Sc4Ru2PdIn (R-3m)
functional: r2SCAN
computed energy gap: 0.0 eV

AgHfF7 (P21)
functional: HSE06
computed energy gap: 2.8 eV